Calculated properties

PBEsol predicts that BaMgHfTiO$_{6}$ [Pmmm] has a unit cell volume (10 atoms) of 127.7 Å³ and a volume per atom of 12.77 Å³.
LDA gives SrCaO4 [C2] a cell volume of 157.8 Å³ and a number of atoms in the cell of 12.
PBEsol predicts that Fe$_{2}$TaGe [Fm-3m] has a unit cell volume (16 atoms) of 200.6 Å³.
PBEsol predicts that IrCoSi2 [P21] has a conventional cell volume of 95.98 Å³ and a number of atoms in the cell of 8.
r²SCAN+rVV10 predicts that Ca$_{2}$Th$_{5}$N$_{6}$Cl$_{2}$F$_{4}$ [R-3m] has a unit cell volume (hexagonal axes) of 997.5 Å³ and a number of formula units Z of 3.
r²SCAN gives Li2RhBi [F-43m] a volume of the unit cell (16 atoms) of 261.4 Å³ and a volume per atom of 16.34 Å³.
optB86b-vdW predicts that ZrTiAl$_{6}$ [P-6m2] has a cell volume V of 132.4 Å³ and a number of atoms in the cell of 8.
PBEsol gives WMoN$_{2}$ [P3m1] a conventional cell volume of 158.8 Å³ and a number of atoms in the cell of 16.
PBEsol predicts that MnPdAl$_{2}$ [P4/mmm] has a volume of the conventional unit cell (Z = 1) of 53.64 Å³.
PET-OMat-S (machine-learned potential) predicts that Sc$_{2}$SbSe [R-3m] has a unit cell volume (hexagonal axes, 12 atoms) of 275.5 Å³ and a volume per atom of 22.96 Å³.
r²SCAN predicts that PdZnAl$_{4}$As$_{4}$ [I-4] has a unit cell volume (20 atoms) of 452.0 Å³.
PBE gives orthorhombic Ag$_{3}$Sn a cell volume (Z = 2) of 155.4 Å³ and a volume per atom of 19.42 Å³.
PBEsol gives Ag$_{2}$PbSiO$_{4}$ [I-4] a volume of the unit cell of 226.0 Å³, a number of atoms in the cell of 16 and a volume per atom of 14.13 Å³.
PBEsol predicts that ScMnPd$_{2}$ [P4/mmm] has a unit cell volume (4 atoms) of 61.55 Å³.
PBEsol predicts that Li$_{2}$CoRhO$_{4}$ [R-3m] has a cell volume V (hexagonal axes, Z = 3) of 206.4 Å³.
r²SCAN gives Ag$_{2}$Sc$_{2}$SSe$_{3}$ [C2] a unit-cell volume (16 atoms) of 427.4 Å³ and a volume per atom of 26.71 Å³.